Computed values

Sr2IrPtO6 (space group P-3m1) by WC -> density of states within about 0.2 eV of the Fermi level 0.726 states/eV per atom
(110)-oriented tetragonal YHf2Rh3 surface (space group P4/mmm, no. 123), film 9.1 angstroms in thickness by r2SCAN -> density of states within about 0.2 eV of the Fermi level 0.575 states/eV per atom